Computed values

At the r²SCAN+rVV10 level, 1T-ZrTe₂ shows an energy cost of exfoliation per unit area (ΔE_exf) of 21.0 meV/Å².